compound & space group & system & functional & remark & result \\
\hline
Hf3TiO8 & P-1 & Cl on O's site, site 2i at 0.43 0.66 0.92 & r2SCAN with HSE06 band edges & further charges may be stable & no-phonon line energy for hole trapping by the defect in charge state 0 3.68 eV; Franck–Condon shift for hole capture at charge 0 0.77 eV; mean phonon energy of the q → q + 1 hole-capture transition with q = 0 75 meV; lower bound on the electron–phonon coupling strength (Huang–Rhys S) for hole capture at defect charge 0 10.2; classical nonradiative hole-trapping barrier (defect charge 0 before capture) 2.76 eV; E_em (radiative h⁺ capture, initial charge 0) 2.91 eV \\
MgBaF4 & Cmc2_1, No. 36 & magnesium self-interstitial (Mg_i) & r2SCAN with HSE06 band edges & further charges may be stable & no-phonon line energy for hole trapping by the defect in charge state +1 7.95 eV; Franck–Condon shift for hole capture at charge +1 2.43 eV; mean phonon energy of the q → q + 1 hole-capture transition with q = +1 37 meV; lower bound on the electron–phonon coupling strength (Huang–Rhys S) for hole capture at defect charge +1 65.2; classical nonradiative hole-trapping barrier (defect charge +1 before capture) 3.14 eV; E_em (radiative h⁺ capture, initial charge +1) 5.52 eV \\
V2Bi4O11 & Cm, No. 8 & oxygen vacancy defect (Va_O), Wyckoff site 2a, x = 0.92, y = 0, z = 0.75 & r2SCAN with HSE06 band edges & further charges may be stable; The perfect crystal gains by a distortion that a defect or a carrier set off in another calculation, so it is probably unstable at 0 K, and these numbers are for the undistorted form & no-phonon line energy for hole trapping by the defect in charge state +1 2.14 eV; Franck–Condon shift for hole capture at charge +1 0.71 eV; mean phonon energy of the q → q + 1 hole-capture transition with q = +1 82 meV; classical nonradiative hole-trapping barrier (defect charge +1 before capture) 0.73 eV; E_em (radiative h⁺ capture, initial charge +1) 1.43 eV; full width at half maximum of the emission band at room temperature for hole capture at charge +1 0.59 eV \\
Al3YN4 & Cm, No. 8 & interstitial nickel atom (Ni_i) & r2SCAN with HSE06 band edges & further charges may be stable & zero-phonon line for electron capture in charge state +1 1.98 eV; Franck–Condon shift for electron capture at charge +1 0.62 eV; average phonon energy ⟨ħω⟩ for electron trapping at a defect of charge +1 72 meV; lower bound on the Huang–Rhys factor S for electron capture in charge state +1 8.6; classical barrier for nonradiative electron capture in the +1 charge state 0.74 eV; PL band maximum ħω_max for radiative capture of a CBM electron in charge state +1 1.36 eV \\
Ge2SiAs3 & C2/m, No. 12 & silicon vacancy defect (v_Si) & r2SCAN+rVV10 with HSE06 band edges & further charges may be stable & no-phonon line energy for hole trapping by the defect in charge state -1 0.56 eV; Franck–Condon shift for hole capture at charge -1 0.19 eV; mean phonon energy of the q → q + 1 hole-capture transition with q = -1 20 meV; lower bound on the electron–phonon coupling strength (Huang–Rhys S) for hole capture at defect charge -1 9.8; classical nonradiative hole-trapping barrier (defect charge -1 before capture) 0.17 eV; E_em (radiative h⁺ capture, initial charge -1) 0.37 eV \\
InTm2Na3Se6 & C2/m, No. 12 & europium replacing sodium (Eu_Na), on the 4g position, fractional coordinates 0, 0.33, 0 & r2SCAN+rVV10 with HSE06 band edges & further charges may be stable & zero-phonon line for electron capture in charge state +2 1.63 eV; Franck–Condon shift for electron capture at charge +2 0.16 eV; PL band maximum ħω_max for radiative capture of a CBM electron in charge state +2 1.47 eV; free-to-bound emission linewidth at room temperature (electron capture in charge state +2) 0.22 eV \\
In5Bi3S12 & C2/m, No. 12 & indium self-interstitial (In_i) & r2SCAN with HSE06 band edges & further charges may be stable & no-phonon line energy for hole trapping by the defect in charge state +1 1.12 eV; Franck–Condon shift for hole capture at charge +1 0.46 eV; mean phonon energy of the q → q + 1 hole-capture transition with q = +1 20 meV; lower bound on the electron–phonon coupling strength (Huang–Rhys S) for hole capture at defect charge +1 23.0; classical nonradiative hole-trapping barrier (defect charge +1 before capture) 0.24 eV; E_em (radiative h⁺ capture, initial charge +1) 0.66 eV \\
CaWO4 & I41/a & Cl on O's site & r2SCAN with HSE06 band edges & further charges may be stable & no-phonon line energy for hole trapping by the defect in charge state 0 3.78 eV; Franck–Condon shift for hole capture at charge 0 0.79 eV; mean phonon energy of the q → q + 1 hole-capture transition with q = 0 84 meV; lower bound on the electron–phonon coupling strength (Huang–Rhys S) for hole capture at defect charge 0 9.4; E_em (radiative h⁺ capture, initial charge 0) 2.99 eV \\
SrYF5 & C2/c & La on Sr's site & r2SCAN with HSE06 band edges & - & no-phonon line energy for hole trapping by the defect in charge state 0 8.26 eV; Franck–Condon shift for hole capture at charge 0 1.81 eV; mean phonon energy of the q → q + 1 hole-capture transition with q = 0 39 meV; lower bound on the electron–phonon coupling strength (Huang–Rhys S) for hole capture at defect charge 0 46.1; classical nonradiative hole-trapping barrier (defect charge 0 before capture) 5.74 eV; E_em (radiative h⁺ capture, initial charge 0) 6.45 eV \\
MgZn3O4 & Cm & Zn vacancy, site 2a at 0.5 0 0.49 & r2SCAN with HSE06 band edges & further charges may be stable & zero-phonon line for electron capture in charge state -1 1.25 eV; Franck–Condon shift for electron capture at charge -1 0.64 eV; average phonon energy ⟨ħω⟩ for electron trapping at a defect of charge -1 57 meV; lower bound on the Huang–Rhys factor S for electron capture in charge state -1 11.4; classical barrier for nonradiative electron capture in the -1 charge state 0.14 eV; PL band maximum ħω_max for radiative capture of a CBM electron in charge state -1 0.61 eV \\
defect chalcopyrite HgAl2Se4 & I-4 & interstitial Se & r2SCAN with HSE06 band edges & - & zero-phonon line for electron capture in charge state +1 1.28 eV; Franck–Condon shift for electron capture at charge +1 0.39 eV; PL band maximum ħω_max for radiative capture of a CBM electron in charge state +1 0.89 eV; free-to-bound emission linewidth at room temperature (electron capture in charge state +1) 0.35 eV \\
K3CO3F & R-3c, No. 167 & chlorine replacing oxygen (Cl_O) & r2SCAN with HSE06 band edges & - & zero-phonon line for electron capture in charge state +1 3.18 eV; classical barrier for nonradiative electron capture in the +1 charge state 0.01 eV \\
VYO4 & I4_1/amd, No. 141 & yttrium self-interstitial (Y_i) & r2SCAN with HSE06 band edges & further charges may be stable & no-phonon line energy for hole trapping by the defect in charge state +2 2.75 eV; Franck–Condon shift for hole capture at charge +2 0.98 eV; E_em (radiative h⁺ capture, initial charge +2) 1.78 eV; full width at half maximum of the emission band at room temperature for hole capture at charge +2 0.67 eV \\
Li2O & Fm-3m, No. 225 & copper replacing lithium (Cu_Li) & r2SCAN with HSE06 band edges & - & zero-phonon line for electron capture in charge state +1 4.80 eV; Franck–Condon shift for electron capture at charge +1 1.11 eV; average phonon energy ⟨ħω⟩ for electron trapping at a defect of charge +1 79 meV; lower bound on the Huang–Rhys factor S for electron capture in charge state +1 14.0; classical barrier for nonradiative electron capture in the +1 charge state 3.07 eV; PL band maximum ħω_max for radiative capture of a CBM electron in charge state +1 3.69 eV \\
Li2In2SiSe6 & Cc & Li on In's site, site 4a at 0.34 0.07 0.01 & r2SCAN+rVV10 with HSE06 band edges & further charges may be stable & zero-phonon line for electron capture in charge state -1 1.32 eV; Franck–Condon shift for electron capture at charge -1 0.71 eV; average phonon energy ⟨ħω⟩ for electron trapping at a defect of charge -1 27 meV; lower bound on the Huang–Rhys factor S for electron capture in charge state -1 26.0; classical barrier for nonradiative electron capture in the -1 charge state 0.13 eV; PL band maximum ħω_max for radiative capture of a CBM electron in charge state -1 0.61 eV \\
C17H16N2 & P-1, No. 2 & carbon vacancy defect (v_C), Wyckoff site 2i, x = 0.15, y = 0.85, z = 0.67 & r2SCAN+rVV10 with HSE06 band edges & - & no-phonon line energy for hole trapping by the defect in charge state -1 3.25 eV; Franck–Condon shift for hole capture at charge -1 1.04 eV; E_em (radiative h⁺ capture, initial charge -1) 2.21 eV; full width at half maximum of the emission band at room temperature for hole capture at charge -1 0.65 eV \\
ZnCd2MgO4 & Imma, No. 74 & oxygen vacancy defect (v_O), Wyckoff site 8i, x = 0.23, y = 0.25, z = 0.49 & r2SCAN with HSE06 band edges & further charges may be stable & no-phonon line energy for hole trapping by the defect in charge state +1 1.73 eV; Franck–Condon shift for hole capture at charge +1 0.65 eV; mean phonon energy of the q → q + 1 hole-capture transition with q = +1 43 meV; lower bound on the electron–phonon coupling strength (Huang–Rhys S) for hole capture at defect charge +1 14.9; classical nonradiative hole-trapping barrier (defect charge +1 before capture) 0.46 eV; E_em (radiative h⁺ capture, initial charge +1) 1.08 eV \\
BiMg3N & Pm-3m, No. 221 & bismuth on the nitrogen site (Bi_N) & r2SCAN with HSE06 band edges & - & zero-phonon line for electron capture in charge state +1 1.03 eV; Franck–Condon shift for electron capture at charge +1 0.28 eV; average phonon energy ⟨ħω⟩ for electron trapping at a defect of charge +1 32 meV; lower bound on the Huang–Rhys factor S for electron capture in charge state +1 8.8; classical barrier for nonradiative electron capture in the +1 charge state 0.50 eV; PL band maximum ħω_max for radiative capture of a CBM electron in charge state +1 0.75 eV \\
Y4BaSi5O17 & P2_1/m, No. 11 & aluminum replacing silicon (Al_Si), Wyckoff position 2e at (0.06, 0.25, 0.78) & r2SCAN with HSE06 band edges & further charges may be stable & zero-phonon line for electron capture in charge state 0 5.26 eV; Franck–Condon shift for electron capture at charge 0 1.35 eV; average phonon energy ⟨ħω⟩ for electron trapping at a defect of charge 0 67 meV; lower bound on the Huang–Rhys factor S for electron capture in charge state 0 20.2; classical barrier for nonradiative electron capture in the 0 charge state 2.81 eV; PL band maximum ħω_max for radiative capture of a CBM electron in charge state 0 3.90 eV \\
Cd5OS4 & I-4m2, No. 119 & sulfur self-interstitial (S_i) & r2SCAN with HSE06 band edges & - & no-phonon line energy for hole trapping by the defect in charge state 0 1.01 eV; classical nonradiative hole-trapping barrier (defect charge 0 before capture) 0.06 eV \\
AlCa3N3 & P2_1/c, No. 14 & iron replacing aluminum (Fe_Al) & r2SCAN with HSE06 band edges & further charges may be stable & zero-phonon line for electron capture in charge state +1 2.22 eV; Franck–Condon shift for electron capture at charge +1 0.71 eV; average phonon energy ⟨ħω⟩ for electron trapping at a defect of charge +1 74 meV; lower bound on the Huang–Rhys factor S for electron capture in charge state +1 9.6; PL band maximum ħω_max for radiative capture of a CBM electron in charge state +1 1.52 eV \\
ZnMg3O4 & Pm-3m, No. 221 & nitrogen replacing oxygen (N_O), crystallographic site 3d, (x, y, z) = (0.5, 0, 0) & r2SCAN with HSE06 band edges & - & zero-phonon line for electron capture in charge state 0 2.60 eV; Franck–Condon shift for electron capture at charge 0 0.88 eV; average phonon energy ⟨ħω⟩ for electron trapping at a defect of charge 0 67 meV; lower bound on the Huang–Rhys factor S for electron capture in charge state 0 13.1; classical barrier for nonradiative electron capture in the 0 charge state 0.84 eV; PL band maximum ħω_max for radiative capture of a CBM electron in charge state 0 1.72 eV \\
α-Si3N4 & P31c, No. 159 & strontium replacing silicon (Sr_Si), multiplicity 6, Wyckoff letter c, fractional position 0.08, 0.51, 0 & HSE06 hybrid DFT & - & zero-phonon line for electron capture in charge state -1 3.32 eV; Franck–Condon shift for electron capture at charge -1 0.97 eV; average phonon energy ⟨ħω⟩ for electron trapping at a defect of charge -1 91 meV; lower bound on the Huang–Rhys factor S for electron capture in charge state -1 10.7; classical barrier for nonradiative electron capture in the -1 charge state 1.42 eV; PL band maximum ħω_max for radiative capture of a CBM electron in charge state -1 2.35 eV \\
La4Bi2O9 & P1 & interstitial Bi & r2SCAN with HSE06 band edges & further charges may be stable & no-phonon line energy for hole trapping by the defect in charge state -1 1.91 eV; Franck–Condon shift for hole capture at charge -1 0.67 eV; E_em (radiative h⁺ capture, initial charge -1) 1.24 eV; full width at half maximum of the emission band at room temperature for hole capture at charge -1 0.47 eV \\